First-principles data

[r²SCAN+SOC] monoclinic AgAlSeTe (Cc): 900 K conductivity-to-relaxation-time ratio (undoped) = 0.00020 ×10¹⁸ per Ω m s
[DFT (r2SCAN)] tetragonal intermetallic Pd14AlSn (P4/mmm): second-order elastic constant C11 = 254 GPa, second-order elastic constant C12 = 109 GPa, second-order elastic constant C13 = 171 GPa, second-order elastic constant C33 = 209 GPa, second-order elastic constant C44 = 80.6 GPa, second-order elastic constant C66 = 25.0 GPa
[hybrid DFT (HSE06)] cubic ordered Mg0.5Zn0.5Lu (Fm-3m) (remark: without LO-TO splitting): highest phonon wavenumber at q = 0 (without LO–TO splitting) = 236 cm^-1
[DFT (r2SCAN)] tetragonal intermetallic Y3Pd12Cu (P4/mmm): mean Bader effective charge QB of Y = 1.74 e, mean Bader effective charge QB of Pd = -0.46 e, mean Bader effective charge QB of Cu = 0.30 e
[r²SCAN+rVV10] monoclinic Br2Cl2K2Sr (C2/m): formation energy from the elements = -2.34 eV per atom
[r²SCAN+rVV10 shifted to the HSE06 gap] C7H7ClCuNO (P21/c): refractive index n at 13° from [100] (λ = 589 nm) = 1.69, real part of the refractive index for E ∥ b at 589 nm = 1.97, principal index of refraction at λ = 589 nm with vibration direction 20° from c = 1.98
[r²SCAN+rVV10] RbLiTcCl6 (P-31c): θCW = -15 K
[DFT (PBEsol)] cubic intermetallic MnRuCoGa(110) surface (F-43m), 6.1 Å thick: mean density of states in a window of roughly ±0.2 eV centred on EF = 1.132 states/eV per atom, spin polarization ratio near the Fermi energy = 22.23 %, largest on-site spin moment = 2.972 μB
[DFT (r2SCAN)] Mo0.119Cr0.881Si2 (P6222), random alloy: formation energy from the elements = -0.26 eV per atom
[DFT (r2SCAN)] LiInRh4O8 (F-43m): averaged Li self-IFC = 44 N/m, averaged In self-IFC = 253 N/m, averaged Rh self-IFC = 508 N/m, averaged O self-IFC = 234 N/m
[DFT (r2SCAN)] orthorhombic intermetallic V2Mo3Cr (Cmmm): number of 3d electrons per vanadium atom in filled states = 3.9, vanadium 3d band centre (filled states only, Fermi level at zero) = -1.79 eV, number of 4d electrons per molybdenum atom in filled states = 5.3, molybdenum 4d band centre (filled states only, Fermi level at zero) = -2.43 eV, number of 3d electrons per chromium atom in filled states = 5.1, chromium 3d band centre (filled states only, Fermi level at zero) = -1.98 eV
[DFT (r2SCAN)] amorphous Al53P26Na21 oxide (remark: a learned potential made the glass): static dielectric constant ε0 = 6.393